Simulation summary

rhombohedral AlScO3 (R3c) by SG4 => volume of the unit cell (hexagonal axes) 291.6 Å³, number of formula units Z 6, volume per atom 9.721 Å³
orthorhombic CuSrGe2 (Cmcm) by DFT-PBEsol => volume of the unit cell (Z = 4) 323.3 Å³
tetragonal BNO4 (I-4) by DFT (LDA) => volume of the unit cell 93.34 Å³, number of formula units Z 2
monoclinic RhTi2Si2 (C2/m) by DFT (r2SCAN) => volume of the unit cell (Z = 4) 296.3 Å³, volume per atom 14.82 Å³